DFT results

r2SCAN+rVV10 gives PtK4 [R-3m] a unit cell volume (hexagonal axes, 15 atoms) of 742.4 Å³ and a volume per atom of 49.49 Å³.
DFT (r2SCAN) gives GaLaCa2S5 [Pnma] a volume of the unit cell (36 atoms) of 829.4 Å³.
rSCAN predicts that IrFeAs [P-62m] (remark: doubtful) has a volume of the conventional unit cell of 131.9 Å³ and a number of atoms in the cell of 9.
DFT-PBEsol gives Au3Ag2MgCa [C2] a unit cell volume of 265.8 Å³ and a number of formula units Z of 2.
r2SCAN+D3(BJ)-ATM predicts that BeZnSe2 [I-42d] has a unit cell volume of 312.3 Å³ and a number of formula units Z of 4.
r2SCAN+D3(BJ) predicts that BiIn2ScTe6 [Cm] has a unit cell volume (Z = 2) of 648.1 Å³ and a volume per atom of 32.41 Å³.
r2SCANh gives TiFeSr2O6 [P4/mmm] a volume of the conventional unit cell of 230.4 Å³ and a number of formula units Z of 2.
DFT (r2SCAN) gives LiSbS3 [R3c] a unit cell volume (hexagonal axes, 30 atoms) of 606.0 Å³ and a volume per atom of 20.20 Å³.
DFT (r2SCAN) predicts that AuCNS [C2/c] has a unit cell volume (32 atoms) of 624.4 Å³.
DFT-PBEsol predicts that MoWO6 [Pmm2] has a cell volume V of 111.5 Å³, a number of atoms in the cell of 8 and a volume per atom of 13.94 Å³.
PBE+U gives V3CoBaO10 [P-1] a cell volume of 420.3 Å³, a number of atoms in the cell of 30 and a volume per atom of 14.01 Å³.
DFT-PBEsol predicts that tungsten digermanide (WGe2) [I4/mmm] has a cell volume V (6 atoms) of 89.59 Å³.
SevenNet-l3i5 (machine-learned potential) predicts that Sr2MnCoO6 [Fm-3m] has a cell volume V (Z = 4) of 473.6 Å³.
r2SCAN+rVV10 predicts that Th5La2NaCsSb8 [P3m1] has a unit cell volume (Z = 1) of 590.4 Å³ and a volume per atom of 34.73 Å³.
SevenNet-l3i5 (machine-learned potential) predicts that Pb4S3Se [R-3m] has a unit cell volume (hexagonal axes) of 668.3 Å³ and a number of formula units Z of 3.
DFT (r2SCAN) gives Zn2La2Ge3 [Cmcm] a volume of the unit cell (Z = 4) of 610.4 Å³.
DFT-PBEsol gives rubidium copper trifluoride (RbCuF3) [I4/mcm] a volume of the conventional unit cell of 275.4 Å³ and a number of formula units Z of 4.
MEAM (force field) predicts that Cr3Si-type PtV3 has a cell volume V of 112.1 Å³ and a number of formula units Z of 2.
DFT-PBE gives Ni7CoSi4 [P-3m1] a cell volume (Z = 1) of 131.6 Å³ and a volume per atom of 10.96 Å³.
HSEsol predicts that Zn3RbCs2H9 [R-3m] has a conventional cell volume (hexagonal axes, Z = 3) of 624.7 Å³.
MACE-MPA-0+D3(BJ) (machine-learned potential) gives Ga2MgGeN4 [I-42m] a unit cell volume (Z = 2) of 185.7 Å³.
r2SCAN+rVV10 predicts that Hf5Rb2Cs2O12 [P-3] has a volume of the unit cell (21 atoms) of 338.1 Å³.
DFT (r2SCAN) predicts that Rh14CrMg [P4/mmm] has a cell volume of 220.8 Å³ and a number of atoms in the cell of 16.
DFT (LDA) gives NiCdF4 [P4/mmm] (remark: not the ground state) a cell volume V (Z = 1) of 66.02 Å³ and a volume per atom of 11.00 Å³.